Sc₁₆O₁₅ (R3̄m)
functional: r2SCAN
remark: metallic, and in good metals electrons carry most of the heat
B/G ratio: 1.83
speed of longitudinal sound waves: 8.33 km/s
shear wave velocity: 4.68 km/s
average sound speed v_avg: 5.21 km/s
θ_D: 690 K
amorphous limit of the lattice thermal conductivity: 1.9 W m-1 K-1

Tl₃CrU₃S₈ (R3̄m)
functional: r²SCAN+rVV10
Cr magnetic moment: 3.06 μ_B
U magnetic moment: 2.26 μ_B

PtZn₃(100) (I4/mmm), slab thickness = 5.6 Å
functional: r²SCAN+SOC
computed energy gap: 0.00 eV

AlGaN₂(0001) covered by ScGe
functional: r²SCAN with HSE06 band edges
remark: this method failed its lab check
n-SBH: 1.40 eV
p-SBH: 2.78 eV

Rb₂Ca₂O₃ (P2₁/c)
functional: r2SCAN
energy separation between the two highest valence bands: 0.00 eV

Sc₂FeGeC (P4/mmm)
functional: r2SCAN
volume: 15.5 Å³ per atom

Rb₂Zn₃RuF₁₂ (R3̄m)
functional: r2SCAN
separation of the two highest valence bands in the VBM spin channel: 0.33 eV
depth of the opposite-spin valence-band top below the VBM: 0.41 eV

Na₂Cr₂US₆ (C2/m)
functional: HSE06
computed energy gap: 1.75 eV

ZnNi₉O₁₀ (P1̄)
functional: r²SCAN+U
electron band mass: 0.38 m_e

CuIn₃As₂Te₂ (P4̄m2)
functional: r²SCAN+rVV10
compression modulus: 56 GPa

Zr6AlGaN2 (Amm2)
functional: r2SCAN
N(E) within ~0.2 eV of E_F: 0.527 states/eV per atom

C₁₂H₁₂N₂O₄ (Cc)
functional: HSE06
computed energy gap: 4.45 eV